compound & space group & system & measured & functional & remark & result \\
\hline
Ge5Sb3 & Pm-3m & - & - & HSE & - & E$_f$ 0.3 eV atom⁻¹ \\
CaLa2Te3 & Immm & - & - & r²SCAN+rVV10 & - & d$_{NN}$(Ca–Te) 3.14 Å; d$_{NN}$(La–Te) 3.22 Å \\
C16H20Cl2NiO10 & P-1 & - & - & r²SCAN+rVV10 & - & net magnetic moment μ 0.0 μB per atom \\
hexagonal SrCuGe & No. 194 & under biaxial strain of +1.6% in the (11-20) plane, other dimensions fixed & - & PET-MAD-S 1.6 (machine-learned potential) & - & lowest zone-center optical phonon frequency (negative if imaginary) 66.85 cm-1 \\
triclinic C$_{14}$H$_{15}$Br$_2$NO & No. 2 & - & - & r²SCAN+rVV10 & - & ΔE$_{hull}$ 197 meV/atom; E$_{coh}$ 4.77 eV atom⁻¹; D$_{calc}$ 1.93 g/cm^3 \\
tetragonal MgCdSn$_2$As$_4$ & No. 82 & Mg$_\text{Sn}$ center, 2b (0, 0, 0.5) & - & r²SCAN+rVV10 with HSE06 band edges & further charges may be stable & transition level ε(-/0) measured from the VBM 0.04 eV; transition level ε(-/0) measured down from the CBM 0.80 eV; transition level ε(2-/-) measured from the VBM 0.30 eV; transition level ε(2-/-) measured down from the CBM 0.54 eV \\
monoclinic Sr$_4$MgZnSb$_4$ & No. 8 & under biaxial strain of +1.5% in the (001) plane, other dimensions fixed & - & r²SCAN & - & orientationally averaged effective hole mass (harmonic average) 0.362 m_e; E$_{strained}$ − E$_{unstrained}$ 4.053 meV/atom; mean in-plane normal stress in the tension-positive convention 1.343 GPa \\
amorphous (Ti$_{0.6}$Zr$_{0.4}$)O$_2$ & - & - & - & r²SCAN+rVV10 & a learned potential made the glass & material density 4.639 g/cm^3; Young's modulus E 132 GPa; average coordination number of the cations 6.16; avg. bond length 2.034 Å; formation energy -3.45 eV atom⁻¹ \\
orthorhombic Ba$_3$ThSe$_7$ & No. 44 & - & - & r²SCAN+rVV10 shifted to the HSE06 gap & - & theoretical energy difference ΔE (absorption onset minus band gap) 0.38 eV; direct-transition absorption onset at α = 10 × 10⁴ cm⁻¹ 2.98 eV; α$_{direct}$ at λ = 589 nm 0.31 per μm; photovoltaic efficiency limit of a 0.5 μm film from direct optical transitions 14.8 % \\
tetragonal ZnPdAu$_6$ & No. 139 & - & - & HSE & without LO-TO splitting & highest optical phonon frequency at Γ 170 cm-1 \\
antiperovskite Sr$_3$PbO & - & - & - & r²SCAN+rVV10 & - & interband part of Im ε(ω) at a photon energy of 3 eV 12; interband part of Im ε(ω) at a photon energy of 5 eV 4.3 \\
cubic KNa$_2$Sb & No. 225 & - & band gap 1.0 eV (cubic, p-type photocathode) & AM05 & - & theoretical smallest direct gap 0.699 eV \\